DFT results

According to HSE06 with spin–orbit coupling, ZrRu2Si (space group Fm-3m, no. 225) has an intrinsic conductivity per unit relaxation time (σ/τ) at T = 600 K of 0.0029 ×10¹⁸ per Ω m s and an intrinsic conductivity per unit relaxation time (σ/τ) at T = 900 K of 0.091 ×10¹⁸ per Ω m s.
At the r2SCAN with spin–orbit coupling level, Ag2W2O7 (space group P-1) shows an undoped electrical conductivity over relaxation time along the best-conducting direction at 900 K of 0.00065 ×10¹⁸ per Ω m s, a second-largest principal value of intrinsic σ/τ at 900 K of 9.8e-05 ×10¹⁸ per Ω m s and a σ_3/τ (undoped, 900 K) of 5.7e-05 ×10¹⁸ per Ω m s.
According to r2SCAN with spin–orbit coupling, HgTl2GeTe4 (space group I-42m, no. 121) (remark: The undoped crystal's own electrons and holes change the coefficient by 10 μV/K or more up to 10¹⁹ per cm³ at 300 K, up to 10²⁰ at 600 K and up to 10²⁰ at 900 K, and the second set's often at heavier doping and lower temperature too. Those values, of which some even have their sign reversed, hang on the gap, and on giving electrons and holes the same relaxation time. r2SCAN usually makes a gap too narrow. HSE06 gives these bands a gap of 0.32 eV) has an intrinsic conductivity per unit relaxation time (σ/τ) at T = 300 K of 0.26 ×10¹⁸ per Ω m s, an intrinsic conductivity per unit relaxation time (σ/τ) at T = 600 K of 1.7 ×10¹⁸ per Ω m s and an intrinsic conductivity per unit relaxation time (σ/τ) at T = 900 K of 4.2 ×10¹⁸ per Ω m s.
According to HSE06 with spin–orbit coupling, Y4C7 (space group P21/c) has an undoped electrical conductivity over relaxation time along the best-conducting direction at 300 K of 0.0054 ×10¹⁸ per Ω m s, an undoped electrical conductivity over relaxation time along the best-conducting direction at 600 K of 0.33 ×10¹⁸ per Ω m s, an undoped electrical conductivity over relaxation time along the best-conducting direction at 900 K of 1.6 ×10¹⁸ per Ω m s, a second-largest principal value of intrinsic σ/τ at 300 K of 0.0033 ×10¹⁸ per Ω m s, a second-largest principal value of intrinsic σ/τ at 600 K of 0.22 ×10¹⁸ per Ω m s and a second-largest principal value of intrinsic σ/τ at 900 K of 1.1 ×10¹⁸ per Ω m s.
At the HSE06 with spin–orbit coupling level, Cu2ZnSnTe3Se (space group Cm) shows an intrinsic conductivity per unit relaxation time (σ/τ) at T = 300 K of 0.0044 ×10¹⁸ per Ω m s, an intrinsic conductivity per unit relaxation time (σ/τ) at T = 600 K of 0.18 ×10¹⁸ per Ω m s and an intrinsic conductivity per unit relaxation time (σ/τ) at T = 900 K of 0.83 ×10¹⁸ per Ω m s.